AuBaPRh (P4/nmm) by r²SCAN → elastic shear modulus 34.3 GPa, Young's modulus E 89.7 GPa, Poisson's ratio 0.31, density ρ 8.60 g/cc, modulus of hydrostatic compression 76.3 GPa, universal anisotropic index 1.7
BaPdIn (P213) by r²SCAN → elastic shear modulus 7.2 GPa, Young's modulus E 20.4 GPa, Poisson's ratio 0.42, density ρ 6.31 g/cc, modulus of hydrostatic compression 40.4 GPa, universal anisotropic index 0.04
Mg8RuSn2 (Immm) by r²SCAN → elastic shear modulus 24.8 GPa, Young's modulus E 63.6 GPa, Poisson's ratio 0.28, density ρ 3.79 g/cc, modulus of hydrostatic compression 48.3 GPa
Ba6Pt2Zn (C2/m) by r²SCAN → elastic shear modulus 5 GPa, Young's modulus E 12 GPa
BiCrTi5V (Pmm2) by r²SCAN → elastic shear modulus 57 GPa, Young's modulus E 144 GPa
Ag2Ga2Sr (P4/nmm) by r²SCAN → elastic shear modulus 20.3 GPa, Young's modulus E 54.8 GPa, Poisson's ratio 0.35, density ρ 6.73 g/cc, modulus of hydrostatic compression 61.1 GPa, universal anisotropic index 1.0
OsSi3Sm (I4mm) by r²SCAN → elastic shear modulus 66.7 GPa, Young's modulus E 171 GPa, Poisson's ratio 0.28, density ρ 8.03 g/cc, modulus of hydrostatic compression 132 GPa, universal anisotropic index 0.01
natisite-type GeLi2O5Ti by r²SCAN → elastic shear modulus 56.6 GPa, Young's modulus E 144 GPa, Poisson's ratio 0.27, density ρ 3.68 g/cc, modulus of hydrostatic compression 94.6 GPa, universal anisotropic index 1.0
GaNb2Ni3 (P63/mmc) by r²SCAN → elastic shear modulus 94 GPa, Young's modulus E 244 GPa
Cu3Hf3N (Fd-3m) by r²SCAN → elastic shear modulus 90 GPa, Young's modulus E 230 GPa
MgCd(NO2)4·2H2O (C2/c) by r²SCAN → elastic shear modulus 10.8 GPa, Young's modulus E 28.4 GPa, Poisson's ratio 0.32, density ρ 2.51 g/cc, modulus of hydrostatic compression 25.7 GPa, universal anisotropic index 0.18
ScNb2O6 (P42/mnm) by r²SCAN → elastic shear modulus 91 GPa, Young's modulus E 238 GPa